Simulation summary

DFT-r2SCAN gives C3 Ga3 Ta2 V4 (C2/c) a volume of 12.5 Å3/atom.

DFT-HSE06 gives C8H11N5O4 (P-1) a calculated electronic band gap of 4.58 eV.

DFT-HSE06 gives C1 Mn2 Si2 Zr2 (I4/mmm) (remark: doubtful) a volume of 15.4 Å3/atom.

r²SCAN+U gives Ag2FeScO4 (P-3m1) (at 300 K) a cutoff frequency for 50% of the phonon heat transport of 88 cm-1 and a cutoff frequency for 90% of the phonon heat transport of 250 cm-1.

r²SCAN+rVV10 gives hexagonal WC (11-20) with a tetragonal TaO2 (100) overlayer, lattice match 2 an ideal work of separation of 2.65 J m⁻², a d_min (film–substrate) of 2.04 Å and a work function difference (TaO2 minus WC) of -0.564 eV.

r²SCAN+U+rVV10 gives Cl6 Ni1 Ru1 (C2) a site magnetic moment (max.) of 1.64 μ_B, a volume magnetization μ0M of 0.00 T, a Fermi-level spin polarization magnitude of 100 % and an energy change from FM to the most stable non-FM ordering of -19 meV per magnetic atom.

DFT-r2SCAN gives CaCuMgSi2 (I-4m2) (on the lattice of CaAgMgSi2) a wavenumber of the lowest-lying optical phonon at the Brillouin zone centre (negative if imaginary) of 100.8 cm-1.

DFT-HSE06 predicts that Ag1 Cl5 V1 (P-1) has a calculated electronic band gap of 1.98 eV.

r²SCAN with spin–orbit coupling gives electrons in Bi2GeO5 (Cmc21) a S at carrier concentration 1e+18 cm⁻³ and T = 300 K of -443 μV/K, a S at carrier concentration 1e+19 cm⁻³ and T = 300 K of -250 μV/K, a S at carrier concentration 1e+20 cm⁻³ and T = 300 K of -95 μV/K and a S at carrier concentration 1e+21 cm⁻³ and T = 300 K of -15 μV/K.

DFT-HSE06 predicts that Eu on Ta's site in amorphous Ta2O5 (mean over sites) (remark: this method missed its lab check; a learned potential made the glass) has an Et − EV, vertical transition 0 → -1 of 4.54 eV, an EC − Et, vertical transition 0 → -1 of 0.35 eV, an Et − EV, vertical transition -2 → -3 of 4.88 eV, an EC − Et, vertical transition -2 → -3 of 0.01 eV, an Et − EV, vertical transition -3 → -2 of 2.99 eV and an EC − Et, vertical transition -3 → -2 of 1.89 eV.

DFT-r2SCAN predicts that Au1 Mo1 Pd4 (Pmmm) has an interband ε2 at 0.5 eV of 60, an interband ε2 at 0.75 eV of 58, an interband ε2 at 1 eV of 56, an interband ε2 at 1.25 eV of 52, an interband ε2 at 1.5 eV of 45 and an interband ε2 at 2 eV of 35.

DFT-PBEsol gives Be2 N3 P1 (Cmc21) (at 5 GPa) a wavenumber of the lowest-lying optical phonon at the Brillouin zone centre (negative if imaginary) of 315.6 cm-1, a ⟨ε∞⟩ of 4.666 and a polarization-averaged long-wavelength refractive index of 2.160.

MACE-MPA-0 (machine-learned potential) gives YFeCd5 (P4/mmm) (remark: not the ground state) a G_Hill of 25.60 GPa, a Hill-averaged Young's modulus of 66.16 GPa, a Γ-point frequency of the computational cell's topmost phonon branch of 186.0 cm-1, a Poisson's ratio (Hill) of 0.292, a longitudinal sound velocity vl (polycrystalline) of 3.448 km/s and a transverse acoustic velocity vT in polycrystalline form of 1.868 km/s.

SG4 gives Mg5 S4 Te1 (I-4m2) (+2% biaxial (001) strain at constant perpendicular cell length) a wavenumber of the lowest-lying optical phonon at the Brillouin zone centre (negative if imaginary) of 50.32 cm-1, a ⟨ε∞⟩ of 4.570, a polarization-averaged long-wavelength refractive index of 2.138 and a birefringence (ne − no) of -0.004.

LAK gives CoIrSi4 (P4/mmm) an electronic density of states near the Fermi level (within about 0.2 eV) of 0.281 states/eV per atom.

r²SCAN+U gives the (110) facet of double perovskite Ba2CoMoO6 (terminated by 2 O over Ba2CoMoO2) a surface formation energy of 0.97 J m⁻².

DFT-r2SCAN predicts that amorphous Al94Y6 oxide (remark: a learned potential made the glass) has a low-frequency dielectric constant of 9.571.

DFT-HSE06 predicts that the (110) facet of C1 Cu1 Hf3 (Cmcm) (slab thickness = 12.6 Å) (remark: doubtful: it includes the strain energy of another functional's geometry) has a surface formation energy of 2.41 J m⁻².

r²SCAN+rVV10 predicts that Ba1 Ni1 Sr3 (I4mm) has a mean Bader charge on barium atoms of 0.65 e, a mean Bader charge on strontium atoms of 0.58 e and a mean Bader charge on nickel atoms of -2.39 e.

DFT-r2SCAN predicts that the O 1s core level of sanmartinite (ZnWO4) (reference: IrO2, in space group 136) has a binding energy below the valence band edge of 528.26 eV, a XPS chemical shift of -1.74 eV, an initial-state BE shift of -3.03 eV and a final-state part of the XPS binding energy shift of 1.29 eV.

HSE12s gives D019 Ni3In (at 8 GPa) an electronic density of states near the Fermi level (within about 0.2 eV) of 0.318 states/eV per atom, a spin polarisation of the electronic states near the Fermi level of -38.73 % and a largest on-site spin moment of 0.812 μ_B.

r²SCAN+rVV10 shifted to the HSE06 gap predicts that Ga1 I6 Pa1 (C2/m) has a refractive index at 589 nm for light polarized along b of 2.44, a n at 589 nm along the indicatrix axis 26° from the crystallographic c axis of 2.83 and a n(589 nm) at 44° from the a axis of 2.97.

DFT-PBEsol predicts that CoPdNi4 (Cmmm) (+1.5% biaxial strain in the (001) plane) has a wavenumber of the lowest-lying optical phonon at the Brillouin zone centre (negative if imaginary) of 143.8 cm-1.

r²SCAN+rVV10 predicts that Bi1 Sb1 Sn1 Zn1 (R3m) has a shortest Zn–Bi bond length of 2.66 Å, a shortest Zn–Sb bond length of 2.70 Å and a shortest Sn–Bi bond length of 2.88 Å.

HSE06 with spin–orbit coupling gives electrons in Rh9 Si2 Sn3 Y3 (P-62m) a S at carrier concentration 1e+18 cm⁻³ and T = 300 K of -5 μV/K, a S at carrier concentration 1e+19 cm⁻³ and T = 300 K of -5 μV/K, a S at carrier concentration 1e+20 cm⁻³ and T = 300 K of -6 μV/K and a S at carrier concentration 1e+21 cm⁻³ and T = 300 K of -10 μV/K.

DFT-HSE06 predicts that H at an interstitial site in baghdadite (Ca3ZrSi2O9) (remark: further charges may be stable) has a (-/+) charge transition level above the VBM of 4.30 eV and a (-/+) charge transition level below the CBM of 2.03 eV.

r²SCAN with spin–orbit coupling gives holes in H1 Li1 O4 S1 (P21/c) (remark: The holes are so heavy that they may hop rather than move in bands, which the calculation assumes) a (S²σ/τ)_max at room temperature of 12 ×10¹⁰ W/(m K² s), a (S²σ/τ)_max at T = 600 K of 13 ×10¹⁰ W/(m K² s) and a (S²σ/τ)_max at T = 900 K of 12 ×10¹⁰ W/(m K² s).

DFT-r2SCAN gives Al4 Pt1 Ru3 (Pmmm) a L* of 69, an a* value of -1, a b* value of -4 and a chroma (C*ab) of 4.

DFT-r2SCAN gives Pt2AuZn5 (I4/mmm) a mean Bader charge on platinum atoms of -0.84 e, a mean Bader charge on gold atoms of -0.77 e and a mean Bader charge on zinc atoms of 0.49 e.

DFT-r2SCAN predicts that Ga3 Sb3 Ti10 (P-62m) has a volume of 17.5 Å3/atom.

DFT-r2SCAN predicts that Al12 Fe1 Mg16 (R3m) has a magnetization M of 0.09 μ_B/atom.

DFT-r2SCAN gives Ba1 Ge1 N2 (I-42d) a mh* (ab plane) of 1.3 m₀ and a c-axis hole effective mass of 1.3 m₀.